Computed values

1L-WTeSe/1L-HfNBr was studied in HSE06 with r2SCAN's spin-orbit shift, where its computed energy gap of HfNBr equals 2.972 eV and its computed energy gap of WTeSe equals 1.493 eV.